Simulation summary

formula & space group & functional & result \\
\hline
B-tantalum pentoxide & - & r²SCAN & unit cell volume (Z = 4) 336.8 Å³; volume per atom 12.03 Å³ \\
AgPd2Sn2 & P-3m1, No. 164 & PET-OMat-S (machine-learned potential) & unit cell volume 101.8 Å³; number of atoms in the cell 5 \\